First-principles data

DFT (r2SCAN) predicts that GaIrRhV (I-4m2, tetragonal) has a N(EF) including spin-orbit coupling of 0.55 per eV per atom.
DFT (r2SCAN) gives Au2InPd (P4/mmm, tetragonal) a N(EF) including spin-orbit coupling of 0.44 per eV per atom.
DFT (r2SCAN) predicts that CaIr2Nb2 (I4/mmm, tetragonal) has a N(EF) including spin-orbit coupling of 0.54 per eV per atom and a binding energy per atom relative to free atoms (SOC included) of 6.07 eV per atom.
DFT (r2SCAN) predicts that NbReSi (Ima2, orthorhombic) has a N(EF) including spin-orbit coupling of 0.41 per eV per atom.
DFT (r2SCAN) gives C2Hf4InSn (P-6m2, hexagonal) a N(EF) including spin-orbit coupling of 0.31 per eV per atom.
r²SCAN+rVV10 gives CePuAs2 (P4/mmm) a N(EF) including spin-orbit coupling of 0.61 per eV per atom.
DFT (r2SCAN) predicts that HfInMgZr (P4/nmm, tetragonal) has a N(EF) including spin-orbit coupling of 0.67 per eV per atom.
DFT (r2SCAN) gives Sr2AuGe3 (Fmmm) a N(EF) including spin-orbit coupling of 0.14 per eV per atom.
DFT (r2SCAN) predicts that Er5Pt4 (Pnma, orthorhombic) has a N(EF) including spin-orbit coupling of 0.65 per eV per atom.
DFT (r2SCAN) predicts that Pt5Sn2 (P4/mmm, tetragonal) has a N(EF) including spin-orbit coupling of 0.21 per eV per atom.
DFT (r2SCAN) gives GaHf2Ni4Zn (P-3m1, trigonal) a N(EF) including spin-orbit coupling of 0.64 per eV per atom.
r²SCAN+rVV10 gives CeNa3Se6Sn2 (C2/m, monoclinic) a N(EF) including spin-orbit coupling of 0.48 per eV per atom.
r²SCAN+rVV10 gives Ca6SbSe4 (Cmcm, orthorhombic) a N(EF) including spin-orbit coupling of 0.04 per eV per atom.
DFT (r2SCAN) gives Ba2CoGa6Ir (R-3m, rhombohedral) a N(EF) including spin-orbit coupling of 0.25 per eV per atom.
DFT (r2SCAN) predicts that Ge2MgPt4 (P4_2/mnm, tetragonal) has a N(EF) including spin-orbit coupling of 0.47 per eV per atom.
DFT (r2SCAN) gives Mn2FeIr (I4/mmm) a N(EF) including spin-orbit coupling of 0.61 per eV per atom and a binding energy per atom relative to free atoms (SOC included) of 4.59 eV per atom.
r²SCAN+rVV10 predicts that Bi4Pd2Sr3 (C2/m, monoclinic) has a N(EF) including spin-orbit coupling of 0.18 per eV per atom.
DFT (r2SCAN) gives TaNb3Ni2 (Fmm2) a N(EF) including spin-orbit coupling of 1.10 per eV per atom and a binding energy per atom relative to free atoms (SOC included) of 6.14 eV per atom.
DFT (r2SCAN) gives Ag2Nb3S6Te (Amm2, orthorhombic) a N(EF) including spin-orbit coupling of 0.33 per eV per atom.
DFT (r2SCAN) gives AuGa8Y2 (P4/mmm, tetragonal) a N(EF) including spin-orbit coupling of 0.34 per eV per atom.
DFT (r2SCAN) predicts that Hf6RuRh5 (Cmmm) has a N(EF) including spin-orbit coupling of 0.85 per eV per atom and a binding energy per atom relative to free atoms (SOC included) of 6.58 eV per atom.
r²SCAN+rVV10 gives ordered SnTe0.25Se0.5S0.25 (P2/m, monoclinic) a N(EF) including spin-orbit coupling of 0.02 per eV per atom.
DFT (r2SCAN) predicts that Au4InSc5 (P4/mmm, tetragonal) has a N(EF) including spin-orbit coupling of 0.65 per eV per atom.
r²SCAN+rVV10 predicts that BiCl8Li2Pb (P2/m, monoclinic) has a N(EF) including spin-orbit coupling of 0.16 per eV per atom.
DFT (r2SCAN) gives Au2Mg3Pd3 (Pmmm, orthorhombic) a N(EF) including spin-orbit coupling of 0.22 per eV per atom.
DFT (r2SCAN) predicts that AuSb2Se (Pmmm) has a N(EF) including spin-orbit coupling of 0.40 per eV per atom.
DFT (r2SCAN) gives BaIrSnZn2 (P4/mmm, tetragonal) a N(EF) including spin-orbit coupling of 0.61 per eV per atom.
DFT (r2SCAN) gives Ga2Ir2Ta2Zr (R-3m, rhombohedral) a N(EF) including spin-orbit coupling of 0.18 per eV per atom.
DFT (r2SCAN) gives Fe2IrPt5 (Pbam, orthorhombic) a N(EF) including spin-orbit coupling of 0.67 per eV per atom and a binding energy per atom relative to free atoms (SOC included) of 5.40 eV per atom.
DFT (r2SCAN) gives Sn4Sr3Zn4 (Immm, orthorhombic) a N(EF) including spin-orbit coupling of 0.32 per eV per atom.
r²SCAN+rVV10 predicts that BaHf4Se8 (R-3m, rhombohedral) has a N(EF) including spin-orbit coupling of 0.32 per eV per atom.
DFT (r2SCAN) gives VAuGa2 (P4/mmm) a N(EF) including spin-orbit coupling of 0.37 per eV per atom.